Simulation summary

With r2SCAN, we obtain for Sr2LaSb3O11 (space group Pn-3) a unit cell volume of 924.1 Å³ and a number of atoms in the cell of 68.

Calculations on theta-Al2O3 (space group C2/m) with WC yield a cell volume (20 atoms) of 189.1 Å³ and a volume per atom of 9.457 Å³.

Calculations on TiTcSi (space group Pnma, No. 62) with r2SCAN yield a unit cell volume of 173.3 Å³ and a number of formula units Z of 4.

With PBEsol, we obtain for Ta8N (space group P42/mnm, No. 136) a unit cell volume (18 atoms) of 293.5 Å³.

With r2SCAN, we obtain for Ac3GeSe2 (space group Immm, No. 71) a volume of the unit cell of 396.5 Å³ and a number of atoms in the cell of 12.

Calculations on Fe8Co3Pt2Ni3 (space group Amm2, No. 38) with PBEsol yield a cell volume of 369.2 Å³ and a number of atoms in the cell of 32.

With r2SCAN, we obtain for NaYO2 (space group R-3m, No. 166) a unit cell volume (hexagonal axes) of 165.4 Å³ and a number of formula units Z of 3.

Calculations on MnNi5Rh2 (space group Pbam) with r2SCAN yield a unit cell volume (16 atoms) of 189.8 Å³.

Calculations on C3H7KN8O4 (space group P-1) with r2SCAN+rVV10 yield a unit cell volume (46 atoms) of 463.7 Å³.

With MACE-MPA-0 (machine-learned potential), we obtain for WGeSi (space group Cmcm, No. 63) a cell volume (Z = 4) of 172.2 Å³ and a volume per atom of 14.35 Å³.

With r2SCAN, we obtain for MnRhNiZn (space group Pmmm, No. 47) a cell volume of 51.43 Å³ and a number of formula units Z of 1.

With PBEsol, we obtain for MgCd2ZnSe4 (space group P3m1) a unit cell volume (8 atoms) of 209.4 Å³ and a volume per atom of 26.17 Å³.